Calculated properties

GaInN2 [Pna21, #33] by the study of doping limits (r²SCAN, against HSE06's band edges) -> p-type pinning level E_pin − E_VBM 0.13 eV, depth of the n-type pinning level below the bottom of the conduction band -1.89 eV
BiO6Sr2Tm [P21/c, #14] by the study of doping limits (r²SCAN, against HSE06's band edges) -> p-type pinning level E_pin − E_VBM 1.42 eV, depth of the n-type pinning level below the bottom of the conduction band 0.68 eV
BeHg2Te3 [Cc, #9] by the study of doping limits (r²SCAN+rVV10, against HSE06's band edges) -> p-type pinning level E_pin − E_VBM -0.42 eV, depth of the n-type pinning level below the bottom of the conduction band 0.32 eV